First-principles data

Within r2SCAN, SrCu2ZnGa (space group No. 44) is found to have a plasma frequency of 5.33 eV, a rms Fermi velocity of 7.11 ×10⁵ m/s, a resistivity times mean free path of 12.9 ×10⁻¹⁶ Ω m², a lowest plasma frequency of 4.10 eV, a highest plasma frequency of 5.99 eV and a resistivity times mean free path along best axis of 10.2 ×10⁻¹⁶ Ω m². La6CuSn2 (space group P-62m) was studied in r2SCAN, where its plasma frequency equals 2.17 eV, its rms Fermi velocity equals 2.83 ×10⁵ m/s, its resistivity times mean free path equals 31.4 ×10⁻¹⁶ Ω m², its lowest plasma frequency equals 1.81 eV, its highest plasma frequency equals 2.76 eV and its resistivity times mean free path along best axis equals 20.3 ×10⁻¹⁶ Ω m². Within r2SCAN, Ca2Ag5Ga3 (space group No. 36) is found to have a plasma frequency of 3.61 eV, a rms Fermi velocity of 5.27 ×10⁵ m/s, a resistivity times mean free path of 21.2 ×10⁻¹⁶ Ω m², a lowest plasma frequency of 2.52 eV, a highest plasma frequency of 4.48 eV and a resistivity times mean free path along best axis of 14.4 ×10⁻¹⁶ Ω m². Within r2SCAN, Y2Ir5B4 (space group No. 69) is found to have a plasma frequency of 3.09 eV, a rms Fermi velocity of 4.15 ×10⁵ m/s, a resistivity times mean free path of 23.3 ×10⁻¹⁶ Ω m², a lowest plasma frequency of 2.56 eV, a highest plasma frequency of 3.89 eV and a resistivity times mean free path along best axis of 15.9 ×10⁻¹⁶ Ω m². Within r2SCAN, PdCu4Au3 (space group No. 51) is found to have a plasma frequency of 6.81 eV, a rms Fermi velocity of 9.85 ×10⁵ m/s, a resistivity times mean free path of 10.7 ×10⁻¹⁶ Ω m², a lowest plasma frequency of 6.06 eV, a highest plasma frequency of 7.19 eV and a resistivity times mean free path along best axis of 9.68 ×10⁻¹⁶ Ω m². CrCo2Rh9 (space group No. 123) was studied in r2SCAN, where its plasma frequency equals 5.99 eV, its rms Fermi velocity equals 4.58 ×10⁵ m/s, its resistivity times mean free path equals 6.86 ×10⁻¹⁶ Ω m², its lowest plasma frequency equals 5.90 eV, its highest plasma frequency equals 6.16 eV and its resistivity times mean free path along best axis equals 6.46 ×10⁻¹⁶ Ω m². Within r2SCAN, Sr3Ge2Si2 (space group No. 71) is found to have a plasma frequency of 3.24 eV, a rms Fermi velocity of 4.63 ×10⁵ m/s, a resistivity times mean free path of 23.4 ×10⁻¹⁶ Ω m², a lowest plasma frequency of 2.21 eV, a highest plasma frequency of 4.64 eV and a resistivity times mean free path along best axis of 12.6 ×10⁻¹⁶ Ω m². Within r2SCAN, Y2AuZn4Al3 (space group No. 115) is found to have a plasma frequency of 5.16 eV, a rms Fermi velocity of 7.25 ×10⁵ m/s, a resistivity times mean free path of 14.2 ×10⁻¹⁶ Ω m², a lowest plasma frequency of 4.94 eV, a highest plasma frequency of 5.27 eV and a resistivity times mean free path along best axis of 13.6 ×10⁻¹⁶ Ω m². TiMn2AlC2 (space group No. 194) was studied in r2SCAN, where its plasma frequency equals 2.73 eV, its rms Fermi velocity equals 2.69 ×10⁵ m/s, its resistivity times mean free path equals 21.7 ×10⁻¹⁶ Ω m², its lowest plasma frequency equals 0.93 eV, its highest plasma frequency equals 3.28 eV and its resistivity times mean free path along best axis equals 15.6 ×10⁻¹⁶ Ω m². Within r2SCAN, La3Ru2Cu2Ge4 (space group Immm) is found to have a plasma frequency of 2.61 eV, a rms Fermi velocity of 3.52 ×10⁵ m/s, a resistivity times mean free path of 26.9 ×10⁻¹⁶ Ω m², a lowest plasma frequency of 2.42 eV, a highest plasma frequency of 2.72 eV and a resistivity times mean free path along best axis of 23.2 ×10⁻¹⁶ Ω m². Within r2SCAN, Ni3SnS4 (space group No. 5) is found to have a plasma frequency of 0.40 eV, a rms Fermi velocity of 1.05 ×10⁵ m/s, a resistivity times mean free path of 351 ×10⁻¹⁶ Ω m², a lowest plasma frequency of 0.30 eV, a highest plasma frequency of 0.48 eV and a resistivity times mean free path along best axis of 264 ×10⁻¹⁶ Ω m². Ti4Al (space group No. 74) was studied in r2SCAN, where its plasma frequency equals 1.42 eV, its rms Fermi velocity equals 1.46 ×10⁵ m/s, its resistivity times mean free path equals 38.7 ×10⁻¹⁶ Ω m², its lowest plasma frequency equals 0.73 eV, its highest plasma frequency equals 1.90 eV and its resistivity times mean free path along best axis equals 23.0 ×10⁻¹⁶ Ω m². Within r²SCAN+rVV10, CuAs2Se (space group No. 156) is found to have a plasma frequency of 4.19 eV, a rms Fermi velocity of 6.11 ×10⁵ m/s, a resistivity times mean free path of 17.7 ×10⁻¹⁶ Ω m², a lowest plasma frequency of 3.11 eV, a highest plasma frequency of 4.64 eV and a resistivity times mean free path along best axis of 14.7 ×10⁻¹⁶ Ω m². Y2SbTe (space group R3m) was studied in r²SCAN+rVV10, where its plasma frequency equals 2.92 eV, its rms Fermi velocity equals 3.76 ×10⁵ m/s, its resistivity times mean free path equals 23.3 ×10⁻¹⁶ Ω m², its lowest plasma frequency equals 1.67 eV, its highest plasma frequency equals 3.37 eV and its resistivity times mean free path along best axis equals 18.0 ×10⁻¹⁶ Ω m². Within r2SCAN, Co2C (space group No. 58) is found to have a plasma frequency of 2.22 eV, a rms Fermi velocity of 1.98 ×10⁵ m/s, a resistivity times mean free path of 22.3 ×10⁻¹⁶ Ω m², a lowest plasma frequency of 1.89 eV, a highest plasma frequency of 2.52 eV and a resistivity times mean free path along best axis of 17.0 ×10⁻¹⁶ Ω m². Within r2SCAN, NbVCu (space group No. 11) is found to have a plasma frequency of 3.32 eV, a rms Fermi velocity of 2.78 ×10⁵ m/s, a resistivity times mean free path of 13.6 ×10⁻¹⁶ Ω m², a lowest plasma frequency of 2.68 eV, a highest plasma frequency of 4.27 eV and a resistivity times mean free path along best axis of 8.63 ×10⁻¹⁶ Ω m².